DFT results

* cubic NiCu7 (No. 225): WC unit-cell volume (Z = 4) 355.1 Å³, volume per atom 11.10 Å³